DFT results

| Compound | Space group | Case | Method | Result |
|---|---|---|---|---|
| hexagonal Ti6Sn2Si | No. 189 | - | DFT-r2SCAN | interband ε2 (0.5 eV) 41; interband ε2 (0.75 eV) 55; interband ε2 (1 eV) 34; interband ε2 (1.25 eV) 36; interband ε2 (1.5 eV) 29; interband ε2 (2 eV) 13 |
| triclinic C6H8Br2HgN2 | No. 2 | - | r2SCAN+rVV10 | elastic constant (C11) 22.4 GPa; elastic constant (C12) 6.2 GPa; elastic constant (C13) 6.9 GPa; elastic constant (C22) 22.8 GPa; elastic constant (C23) 9.0 GPa; elastic constant (C33) 19.5 GPa |
| monoclinic Y2O3 | C2/m | holes | r2SCAN+SOC | Seebeck coefficient at 300 K (doping 1e+18 per cm³) 693 μV/K; Seebeck coefficient at 300 K (doping 1e+19 per cm³) 496 μV/K; Seebeck coefficient at 300 K (doping 1e+20 per cm³) 308 μV/K; Seebeck coefficient at 300 K (doping 1e+21 per cm³) 160 μV/K |
| Ba3FeSbO7 | I4mm | - | r2SCAN+U | largest atomic moment 3.84 μB; magnetisation 0.00 T; lead of parallel spins over the best other order -170 meV per magnetic atom |